DFT results

crystal & symmetry & theory & conventional cell volume (9 atoms) [Å³] \\
\hline
GePdSi & P$\bar{6}$2m & MACE-MPA-0 (machine-learned potential) & 155.4 \\